Computed values

Na2NiCrF7 [Imma], -1% biaxial strain in the (001) plane by r2SCAN meta-GGA (remark: doubtful) → hole conductivity effective mass (directional harmonic mean) 6.899 m₀